First-principles data

[DFT-r2SCAN] Cu2MnSb (No. 123): formation energy relative to the convex hull = 139 meV/atom, cohesive energy of the solid = 3.37 eV atom⁻¹, total DOS at the Fermi energy = 0.42 per eV per atom, band value of the electronic specific heat coefficient = 4.00 mJ/(mol K²), density = 8.31 g/cm3, SOC-corrected formation energy = 0.024 eV atom⁻¹
[DFT-r2SCAN] Pt3Al2 (No. 164): formation energy relative to the convex hull = 70 meV/atom, cohesive energy of the solid = 5.77 eV atom⁻¹, total DOS at the Fermi energy = 0.60 per eV per atom, band value of the electronic specific heat coefficient = 7.10 mJ/(mol K²), density = 13.7 g/cm3, SOC-corrected formation energy = -0.883 eV atom⁻¹
[DFT-r2SCAN] Hf2ZrNi4Bi4 (I-42m): S_vib(50 K) = 47 J/(mol K), S_vib(100 K) = 146 J/(mol K), S_vib(200 K) = 301 J/(mol K), S_vib(298 K) = 403 J/(mol K), S_vib(600 K) = 590 J/(mol K), S_vib(1000 K) = 729 J/(mol K)
[DFT-r2SCAN] ScPtGa2 (No. 63): formation energy relative to the convex hull = 0.0 meV/atom, cohesive energy of the solid = 4.80 eV atom⁻¹, total DOS at the Fermi energy = 0.35 per eV per atom, band value of the electronic specific heat coefficient = 3.28 mJ/(mol K²), density = 9.35 g/cm3, SOC-corrected formation energy = -0.947 eV atom⁻¹
[DFT-r2SCAN] Mg5Au (No. 63): formation energy relative to the convex hull = 62 meV/atom, cohesive energy of the solid = 2.22 eV atom⁻¹, total DOS at the Fermi energy = 0.37 per eV per atom, band value of the electronic specific heat coefficient = 5.16 mJ/(mol K²), density = 4.15 g/cm3, SOC-corrected formation energy = -0.236 eV atom⁻¹
[PBEsol+DMFT] La2Ni2SnSiAs2 (No. 99), (001)-plane biaxial strain: -1%: electronic specific-heat coefficient γ = 11.704 mJ/(mol K²)
[r2SCAN, harmonic, at constant volume] GdPd2In (Fm-3m): harmonic heat capacity at 298 K by r2SCAN = 98.0 J/(mol K)
[DFT-r2SCAN] Sr3CaIrO6 (No. 167): heat capacity at constant volume (50 K) = 41 J/(mol K), heat capacity at constant volume (100 K) = 109 J/(mol K), heat capacity at constant volume (200 K) = 192 J/(mol K), heat capacity at constant volume (298 K) = 230 J/(mol K), heat capacity at constant volume (600 K) = 262 J/(mol K), heat capacity at constant volume (1000 K) = 270 J/(mol K)
[r2SCAN+rVV10] BiMnSe2I (No. 12): heat capacity at constant volume (50 K) = 62.5 J/(mol K), heat capacity at constant volume (100 K) = 99.5 J/(mol K), heat capacity at constant volume (200 K) = 117.5 J/(mol K), heat capacity at constant volume (298 K) = 121.5 J/(mol K), heat capacity at constant volume (600 K) = 124.0 J/(mol K), heat capacity at constant volume (1000 K) = 124.5 J/(mol K)
[r2SCAN+U+rVV10] TiF (titanium monofluoride) (No. 156): formation energy relative to the convex hull = 319 meV/atom, total DOS at the Fermi energy = 0.14 per eV per atom, band value of the electronic specific heat coefficient = 0.66 mJ/(mol K²), density = 4.09 g/cm3
[DFT-r2SCAN] Ba6Ir5O16 (No. 64): formation energy relative to the convex hull = 0.0 meV/atom, cohesive energy of the solid = 5.37 eV atom⁻¹, total DOS at the Fermi energy = 0.27 per eV per atom, band value of the electronic specific heat coefficient = 17.0 mJ/(mol K²), density = 8.43 g/cm3, SOC-corrected formation energy = -1.935 eV atom⁻¹
[DFT-r2SCAN] Ru3B (No. 63): formation energy relative to the convex hull = 58 meV/atom, cohesive energy of the solid = 6.39 eV atom⁻¹, total DOS at the Fermi energy = 0.78 per eV per atom, band value of the electronic specific heat coefficient = 7.32 mJ/(mol K²), density = 11.2 g/cm3